First-principles data

1. InSbS2 [R3m]: rVV10 conventional cell volume (hexagonal axes) 319.0 Å³, number of formula units Z 3
2. YNi4Sn [Cmmm]: hybrid DFT (HSE06) conventional cell volume (Z = 2) 180.4 Å³
3. K2HOCl [P21/m]: DFT (r2SCAN) conventional cell volume (10 atoms) 209.5 Å³
4. TaNb5 [C2/m]: SOGGA conventional cell volume 208.9 Å³, number of atoms in the cell 12
5. CdI2-type MnO2: r2SCAN+U conventional cell volume 33.33 Å³, number of atoms in the cell 3
6. MnCa5P4 [Cm]: DFT (PBEsol) (remark: not the ground state) conventional cell volume (20 atoms) 467.6 Å³, volume per atom 23.38 Å³
7. delta-NbH2: DFT (PBE) conventional cell volume (Z = 4) 94.88 Å³, volume per atom 7.906 Å³
8. WZrN2 [P4/mmm]: MACE-MPA-0 (machine-learned potential) conventional cell volume 45.17 Å³, number of atoms in the cell 4
9. LuLaRb2Te4 [P2/m]: vdW-DF-cx conventional cell volume 299.7 Å³, number of atoms in the cell 8
10. VHfGe [I4/mmm]: DFT (r2SCAN) conventional cell volume 199.4 Å³, number of atoms in the cell 12
11. Sr2BaAs6 [Cmmm]: r2SCAN+rVV10 conventional cell volume 486.2 Å³, number of formula units Z 2
12. Ca3Cu2O5 [Immm]: SevenNet-0 (machine-learned potential) conventional cell volume 249.3 Å³, number of atoms in the cell 20
13. PbCaTe2 [P4/mmm]: PET-MAD-S 1.6 (machine-learned potential) conventional cell volume 135.0 Å³, number of formula units Z 1
14. VZrAs2 [P63mc]: hybrid DFT (HSE06) (remark: not the ground state) conventional cell volume (8 atoms) 152.7 Å³, volume per atom 19.09 Å³
15. Sn3Ge3S3Te2Se [Cm]: PET-MAD-S 1.6 (machine-learned potential) conventional cell volume (24 atoms) 637.3 Å³, volume per atom 26.55 Å³
16. Al3B3N4P2 [P3m1]: r2SCAN+rVV10 conventional cell volume (Z = 1) 126.7 Å³, volume per atom 10.56 Å³
17. ordered Mg0.75Cd0.25S [Cmmm]: DFT (r2SCAN) conventional cell volume 292.9 Å³, number of atoms in the cell 16
18. Cs3NiO2(O2)2 [P-1]: r2SCAN+U conventional cell volume 459.0 Å³, number of atoms in the cell 20, volume per atom 22.95 Å³
19. ErLiSe2 [R-3m]: DFT (PBEsol) conventional cell volume (hexagonal axes, Z = 3) 262.7 Å³, volume per atom 21.89 Å³
20. Pd5CdAs [P4/mmm]: SCAN conventional cell volume (7 atoms) 111.4 Å³
21. cubic Laves phase Al2La [Fd-3m]: DFT (PBEsol) conventional cell volume 523.7 Å³, number of atoms in the cell 24
22. CrB-type VB: r2SCAN+rVV10 conventional cell volume (8 atoms) 71.44 Å³
23. CO2-I: rVV10 (remark: doubtful: two programs disagree under rVV10) conventional cell volume 166.9 Å³, number of formula units Z 4, volume per atom 13.91 Å³
24. half-Heusler CoTaSb: DFT (PBE) conventional cell volume 212.4 Å³, number of atoms in the cell 12
25. AuSbF2 [I4/mcm]: r2SCAN+rVV10 conventional cell volume 353.1 Å³, number of formula units Z 4
26. W2Ta3C5 [C2/m]: WC conventional cell volume (Z = 2) 215.8 Å³, volume per atom 10.79 Å³
27. PtRu2W [Amm2]: mBEEF conventional cell volume (Z = 4) 226.3 Å³
28. Ir2NiCo2 [P-1]: DFT (r2SCAN) conventional cell volume 123.2 Å³, number of atoms in the cell 10
29. K2Ce(PO4)2 [I41/amd]: DFT (r2SCAN) conventional cell volume 834.1 Å³, number of formula units Z 4
30. YRbO2 [R-3m]: DFT (r2SCAN) conventional cell volume (hexagonal axes) 205.0 Å³, number of formula units Z 3
31. TiVO4 [C2/m]: DFT (PBEsol) conventional cell volume (Z = 4) 276.1 Å³
32. Pb2ZrTiO6 [R3m]: DFT (r2SCAN) conventional cell volume (hexagonal axes, 30 atoms) 405.9 Å³